DFT results

compound  space group  case  theory  result
monoclinic BiSbS₃  C2/m, No. 12  -  HSE  m*_DOS,e (HSE06) 0.87 m₀; HSE06 Fermi surface complexity factor for electrons 3.5; effective mass m* of electrons along the axis of smallest mass from the HSE06 hybrid functional 0.23 m₀; effective mass m* of electrons along the axis of largest mass from the HSE06 hybrid functional 4.39 m₀; minimum vertical separation between the two lowest conduction bands near the CBM (HSE06) 0.61 eV; assured N_v*K* for electrons (HSE06) 3.5
triclinic Sc₂Ga₅RhO₁₂  P-1, No. 2  carriers: electrons  HSE06 with spin-orbit coupling where it matters, at 300 K  m*_DOS,e (HSE06) 1.79 m₀